First-principles data

At the PBE+U level, Ca2Mn2Bi6O13 (Pm) shows a volume of the conventional unit cell (Z = 1) of 372.4 Å³.

At the r²SCAN level, GaVO4 (P-1) shows a volume of the conventional unit cell (Z = 2) of 117.0 Å³.

According to GGA-PBEsol, BeCdGe2P4 (I-4) has a volume of the conventional unit cell of 313.5 Å³ and a number of atoms in the cell of 16.

At the PET-OMAD-S (machine-learned potential) level, VAgGa2 (P4/mmm) shows a volume of the conventional unit cell (4 atoms) of 59.13 Å³.

At the r²SCAN level, AgZn3 (Pmmn) shows a volume of the conventional unit cell (Z = 2) of 118.2 Å³.

According to WC, MnAlGe (I4mm) has a volume of the conventional unit cell of 77.27 Å³ and a number of atoms in the cell of 6.

According to rigid-ion Morse (force field), baddeleyite (ZrO2) has a volume of the conventional unit cell of 141.6 Å³ and a number of formula units Z of 4.

At the vdW-DF3-opt1 level, Rb2SrSn2Se4 (C2/m) shows a volume of the conventional unit cell (18 atoms) of 571.4 Å³.

At the GGA-PBE level, Pt2Cd3Sn (R3m) shows a volume of the conventional unit cell (hexagonal axes) of 403.5 Å³ and a number of atoms in the cell of 18.

At the r²SCAN level, In2GaAs2P5 (R3m) shows a volume of the conventional unit cell (hexagonal axes) of 696.9 Å³, a number of atoms in the cell of 30 and a volume per atom of 23.23 Å³.

At the PET-OMat-S (machine-learned potential) level, CoFe (Cmmm) shows a volume of the conventional unit cell (4 atoms) of 45.57 Å³.

According to r²SCAN, Ga2Si2O7 (P21/c) has a volume of the conventional unit cell (Z = 4) of 467.7 Å³ and a volume per atom of 10.63 Å³.

At the GGA-PBEsol level, IrCo7 (P-6m2) shows a volume of the conventional unit cell (Z = 1) of 88.55 Å³ and a volume per atom of 11.07 Å³.

According to r²SCAN, V3ON (R-3) has a volume of the conventional unit cell (hexagonal axes) of 298.2 Å³, a number of atoms in the cell of 30 and a volume per atom of 9.940 Å³.

At the vdW-DF2 level, YGa2 (P6/mmm) shows a volume of the conventional unit cell (3 atoms) of 68.54 Å³.

According to PET-OMat-S (machine-learned potential), Ru4PtAl5 (P4/mmm) has a volume of the conventional unit cell of 137.4 Å³ and a number of atoms in the cell of 10.

According to GGA-PBEsol, InSn4 (Cmmm) has a volume of the conventional unit cell of 266.2 Å³ and a number of formula units Z of 2.

At the MACE-MPA-0 (machine-learned potential) level, CdHg3S3Se (P1) shows a volume of the conventional unit cell of 223.0 Å³ and a number of formula units Z of 1.

At the r²SCAN level, Sr3CrIr2O9 (P4/mmm) shows a volume of the conventional unit cell of 180.6 Å³, a number of atoms in the cell of 15 and a volume per atom of 12.04 Å³.

According to r²SCAN, Li2GeWO6 (Pnn2) has a volume of the conventional unit cell of 201.6 Å³ and a number of formula units Z of 2.

At the r²SCAN level, brannerite-type ThTi2O6 shows a volume of the conventional unit cell (18 atoms) of 232.0 Å³.

According to r²SCAN+rVV10, TeOF2 (P4_1) has a volume of the conventional unit cell of 250.4 Å³ and a number of atoms in the cell of 16.

At the AM05 level, pyrite-type SiO2 (Pa-3) shows a volume of the conventional unit cell of 88.25 Å³ and a number of atoms in the cell of 12.

At the r²SCAN+rVV10 level, Hg2ZnO3 (P2_1) shows a volume of the conventional unit cell (Z = 2) of 193.0 Å³ and a volume per atom of 16.08 Å³.